Computed values

| Crystal | Space group | System | Method | Remark | Result |
|---|---|---|---|---|---|
| pyrochlore bismuth iridate | - | +1.6% axial strain in the [111] direction | SCAN | - | density of states N(E) averaged over approximately E$_{F}$ ± 0.4 eV 0.334 states/eV per atom |
| MoSi$_{3}$C$_{4}$ | P1 | neutral carbon vacancy (VC) (site 1 of 4), simulation box of 32 atoms | PBEsol | doubtful: the cells may differ in a second way, such as a distortion that only some of them made, so their differences needn't come from the stated change | density of states N(E) averaged over approximately E$_{F}$ ± 0.4 eV 0.337 states/eV per atom |
| Ta$_{2}$Hf$_{3}$S$_{5}$Se$_{5}$ | P3m1 | iodine substituting for sulfur (IS) (site 1 of 5), 1 of 15 replaced | r2SCAN+D3(BJ) | - | density of states N(E) averaged over approximately E$_{F}$ ± 0.4 eV 0.307 states/eV per atom |
| hafnium germanide Hf$_{2}$Ge | I4/mcm | iridium substituting for hafnium (IrHf), 1 of 16 replaced | HSE06 | - | density of states N(E) averaged over approximately E$_{F}$ ± 0.4 eV 0.383 states/eV per atom |
| barium palladium phosphide BaPdP | P$\bar{6}$m2 | neutral palladium vacancy (VPd), simulation box of 24 atoms | r2SCAN+SOC | doubtful | density of states N(E) averaged over approximately E$_{F}$ ± 0.4 eV 0.573 states/eV per atom |
| Fe$_{8}$Zn intermetallic | I4/mmm | neutral zinc on the iron site (ZnFe) (14-fold site), simulation box of 27 atoms | r2SCAN | - | density of states N(E) averaged over approximately E$_{F}$ ± 0.4 eV 0.619 states/eV per atom; spin polarization near E$_{F}$ -46.37 %; net spin magnetic moment per cell 59.33 Bohr magnetons; largest single-site spin moment (m$_{max}$) 2.774 Bohr magnetons |
| rutile vanadium dioxide | - | - | PBEsol+U | - | density of states N(E) averaged over approximately E$_{F}$ ± 0.4 eV 0.521 states/eV per atom; spin polarization near E$_{F}$ 100 %; largest single-site spin moment (m$_{max}$) 1.157 Bohr magnetons |
| MgHg3O4 | Cmmm | - | LDA | - | density of states N(E) averaged over approximately E$_{F}$ ± 0.4 eV 0.146 states/eV per atom |